compound  space group  functional  E above hull [meV per atom]  crystal binding energy relative to isolated atoms [eV/atom]  D_calc [g/cc]
C₁₀H₂₂N₄S₂  P2₁/c, monoclinic  r2SCAN+rVV10  140  4.18  1.23